{"formula": "BaYbFe4O7", "sg": "I-4", "xc": "DFT (PBEsol)", "volume of the unit cell (26 atoms) [Å³]": 346.3, "volume per atom [Å³]": 13.32}
{"formula": "Cd2Si3Se7S", "sg": "Cm", "xc": "r2SCAN meta-GGA", "unit-cell volume [Å³]": 757.6, "number of atoms in the cell": 26, "volume per atom [Å³]": 29.14}
{"formula": "ZnCdSeTe", "sg": "Pmm2", "xc": "r2SCAN meta-GGA", "volume of the conventional unit cell [Å³]": 113.8, "number of formula units Z": 1, "volume per atom [Å³]": 28.45}
{"formula": "LuIrO4", "sg": "P2_1/c", "xc": "HSE06 hybrid DFT", "cell volume [Å³]": 283.4, "number of formula units Z": 4, "volume per atom [Å³]": 11.81}